Computed values

C3 Mn2 Zr2 [#12] / DFT-r2SCAN / magnetization M 0.0 μB per atom
C3 Nb2 Sn3 V4 [#15] / DFT-r2SCAN / average net Bader charge per Nb atom 1.34 e / average net Bader charge per V atom 1.21 e / average net Bader charge per Sn atom -0.64 e / average net Bader charge per C atom -1.87 e
Mg3 O6 Te1 [#148], calculated at 300 K / DFT-r2SCAN / lattice contribution to the thermal conductivity along a within one grain of size 100 nm 5.7 W/(m K) / b-axis lattice thermal conductivity of a single 100 nm grain 5.7 W/(m K) / single-grain lattice thermal conductivity κl (c axis, 100 nm grain) 5.4 W/(m K)
Cd2 S2 Te1 Zn1 [#119] / DFT-HSE06 / mean atomic volume 26 Å3/atom
Cs2Rh2NiS4 [Cmcm] / DFT-HSE06 / magnetization M 0.2 μB per atom
Al2S3 [I41/amd], S on Al's site, site 16h at 0 0.02 0.67 / DFT-HSE06 / E(+/0) - E_VBM 0.88 eV / E_CBM - E(+/0) 1.71 eV / E(0/−) - E_VBM 1.20 eV / E_CBM - E(0/−) 1.38 eV
Rb2 S4 Zn3 [#72], calculated at 300 K / DFT-r2SCAN / frequency below which phonons contribute 50% of κL in 100 nm grains 47 cm⁻¹ / frequency below which phonons contribute 90% of κL in 100 nm grains 131 cm⁻¹
Ca4AsI5 [C2/m] / r²SCAN+rVV10 shifted to the HSE06 gap / n(0) 2.12 / high-frequency dielectric constant 4.48 / index of refraction at 589 nm 2.23 / birefringence in the long-wavelength limit 0.016 / double refraction for 589 nm light 0.035 / Abbe's number 11
P1 Sc1 Te1 [#59] / r²SCAN+rVV10 / unscreened Drude plasma energy 5.14 eV / minimum Drude plasma frequency over polarization directions 0.68 eV / lowest bulk plasmon energy 17.54 eV / solar-weighted absorptance of an optically thick sample 49 % / luminous transmittance T_lum for a 10 nm thin film 50 % / hyperbolic bandwidth 1.54 eV
Heusler Ru2TiSn / HSE06 + spin-orbit coupling / intrinsic thermopower at 600 K 369 μV K⁻¹ / intrinsic thermopower at 900 K 255 μV K⁻¹
Mo1 P2 [#12] / vdW-DF (remark: doubtful: it includes the strain energy of another functional's geometry) / ΔEf -0.3 eV atom⁻¹
Pu1 S4 Tl2 U1 [#10] / r²SCAN+rVV10 / per-atom electron population of the occupied Tl(6s) states 1.9 / band center ε_6s − EF of occupied Tl states -5.76 eV / per-atom electron population of the occupied Tl(6p) states 0.9 / per-atom electron population of the occupied U(6d) states 2.1 / per-atom electron population of the occupied U(5f) states 3.1 / band center ε_5f − EF of occupied U states -0.82 eV
Mn1 Pa1 Rb1 Se3 [#63] / r²SCAN+rVV10 / site-resolved magnetic moment (Mn) 3.84 μ_B / site-resolved magnetic moment (Pa) -1.04 μ_B
Cr2 Si2 Yb1 [#139] / DFT-r2SCAN / unscreened Drude plasma energy 3.19 eV / minimum Drude plasma frequency over polarization directions 2.53 eV / lowest bulk plasmon energy 16.99 eV / solar-weighted absorptance of an optically thick sample 51 % / luminous transmittance T_lum for a 10 nm thin film 26 % / hyperbolic bandwidth 0.00 eV
C5H4CoNO3P [P21/c] / r²SCAN+rVV10 / effective mass of electrons 5.00 m0
Ba1 F6 Mg1 V1 [#163], calculated at 300 K / r²SCAN+U / frequency at 50% cumulative lattice thermal conductivity 45 cm⁻¹ / frequency at 90% cumulative lattice thermal conductivity 169 cm⁻¹